Calculated properties

Within r2SCAN+rVV10, InSnSe3 [P-31m] is found to have a B_0 of 30 GPa. As2Ba2Sr [#14] was studied in r2SCAN and r2SCAN+rVV10, where its ε_∞ equals 7.29, its ε_ionic equals 9.99, its index of refraction equals 2.70, its birefringence Δn equals 0.079, its optical reflectivity at photon energies below E_g equals 0.211 and its electronic polarizability equals 30.1 Å³ per formula unit. In3Sr2Y [#65] was studied in DFT (r2SCAN), where its plasma energy ħω_p equals 3.57 eV, its rms band velocity at the Fermi level equals 5.64 ×10⁵ m/s, its ρλ equals 23.7 ×10⁻¹⁶ Ω m², its lowest Drude plasma frequency equals 3.38 eV, its largest principal value of ω_p equals 3.91 eV and its ρλ product along the best axis equals 21.6 ×10⁻¹⁶ Ω m². CaNi6Ga4 [P-6m2] was studied in DFT (r2SCAN), where its V_zz at the Ca nucleus equals -1.20 ×10²¹ V/m², its Ca quadrupolar asymmetry parameter η_Q equals 0.00, its size of the Ca NMR quadrupolar coupling C_Q equals 1.18 MHz and its highest pure quadrupole resonance frequency of calcium equals 0.253 MHz. Within DFT (r2SCAN), Ti3Fe2Co [P4/mmm] is found to have a logarithmic volume derivative of the magnetic moment of 5.49 and a bulk modulus of 132 GPa. Within DFT (LDA), ordered Mg0.75Zn0.25Se [#8] is found to have an electron effective mass m* of 0.15 m₀. A bismuth substitutional on tantalum in cubic double perovskite AlO6Sr2Ta (1 in 4) was studied in DD-RSH-CAM, where its computed largest energy gap near the Fermi level equals 5.419 eV and its computed HOMO-LUMO gap equals 5.419 eV. Ga3Nb5(101) surface [#140] (Nb-terminated, with Ga beneath) was studied in DFT (r2SCAN), where its E_vac − E_F equals 4.03 eV. Within hybrid DFT (HSE06), NbMo3 [Fm-3m] is found to have a near-Fermi-level density of states (DOS, window half-width ≈ 0.2 eV) of 0.439 states/eV per atom and an average Fermi velocity of 8.179 10⁵ m/s. Within DFT (r2SCAN), Ca5Ge2Pt [#140] is found to have an electronic density of states N(E_F) with SO coupling of 0.31 per eV per atom. Within DFT (r2SCAN), Au2In2Sn [Cmcm] is found to have an absorptive part of the interband relative permittivity at 3 eV of 7.8 and an absorptive part of the interband relative permittivity at 5 eV of 4.0. Within r2SCAN+U, EuFeO6Te [#163] is found to have a convex hull distance ΔE_hull of 0.0 meV/atom, a mass per unit volume of 6.16 g/cm^3 and a ΔH_f (incl. SOC) of -1.999 eV/atom.